Simulation summary

Pd3S4 (Fd-3m); r2SCAN; conventional cell volume: 1012 Å³; number of formula units Z: 8; volume per atom: 18.08 Å³
NiRb4As2 (R-3m); r2SCAN+rVV10; conventional cell volume (hexagonal axes, Z = 3): 805.6 Å³; volume per atom: 38.36 Å³
NiZr3Ge2Si2 (Pmm2); r2SCAN; conventional cell volume: 137.6 Å³; number of atoms in the cell: 8
WNbS4 (C2/m); r2SCAN+rVV10; conventional cell volume: 452.6 Å³; number of formula units Z: 4; volume per atom: 18.86 Å³
CuAg3 (P4/nmm); PBEsol; conventional cell volume (8 atoms): 122.6 Å³; volume per atom: 15.32 Å³
GeSi7 (Pmm2); MACE-MPA-0 (machine-learned potential); conventional cell volume: 166.1 Å³; number of atoms in the cell: 8
2H-WTe2 (P63/mmc); LDA; conventional cell volume: 143.5 Å³; number of formula units Z: 2
BiFe2F9 (P321); PET-OMat-S (machine-learned potential) (remark: not the ground state; doubtful: it relaxed to a cell whose proportions differ from the given one's by over 8%); conventional cell volume: 195.4 Å³; number of formula units Z: 1
La6PAs5 (C2/m); PET-MAD-S 1.6 (machine-learned potential); conventional cell volume (Z = 2): 690.8 Å³
RhFe2Zr3 (P4/mmm); r2SCAN; conventional cell volume: 101.0 Å³; number of formula units Z: 1
SnCa3Cl8 (P3m1); LDA; conventional cell volume: 310.2 Å³; number of formula units Z: 1
Bi2S3 (P63mc); r2SCAN+D4; conventional cell volume: 264.5 Å³; number of formula units Z: 2; volume per atom: 26.45 Å³